Simulation summary

We ran DFT (PBEsol) on Rb2NaGaI4 (P2/m, No. 10) and found that its conventional cell volume is 322.6 Å³ and its number of formula units Z is 1.

When BaTeSe2 (P4mm, No. 99) is calculated with DFT (PBEsol), the conventional cell volume is 121.6 Å³, the number of formula units Z is 1 and the volume per atom is 30.41 Å³.

When sulvanite-type Cu3TaSe4 (P-43m, No. 215) is calculated with r2SCAN+rVV10, the conventional cell volume is 177.0 Å³, the number of formula units Z is 1 and the volume per atom is 22.12 Å³.

When willemite-II Si3N4 (I-43d, No. 220) is calculated with GFN1-xTB (tight binding), the conventional cell volume (Z = 4) is 291.9 Å³ and the volume per atom is 10.43 Å³.

When Ca2Mn2O5 (Ima2, No. 46) is calculated with r2SCAN+U, the conventional cell volume is 439.9 Å³ and the number of formula units Z is 4.

We ran PET-OMAD-S (machine-learned potential) on CdZnTe2 (P3m1, No. 156) and found that its conventional cell volume (4 atoms) is 124.3 Å³.

When Li2Ni3O5 (C2/m) is calculated with r2SCAN+U, the conventional cell volume (20 atoms) is 169.8 Å³.

When Ga4P3Bi (P-4m2) is calculated with SevenNet-l3i5 (machine-learned potential), the conventional cell volume is 188.4 Å³, the number of atoms in the cell is 8 and the volume per atom is 23.56 Å³.